- SrSn₃ (space group Pm3̄m): PBE unit cell volume 116.2 Å³, number of formula units Z 1
- Ga₂AlBAs₄ (space group P4̄2m): PBEsol unit cell volume 161.9 Å³, number of atoms in the cell 8
- In₁₃Bi₃ (space group Amm2): r2SCAN unit cell volume (32 atoms) 891.8 Å³
- Ge₂SeS (space group Pmn2₁): rev-vdW-DF2 unit cell volume 175.2 Å³, number of formula units Z 2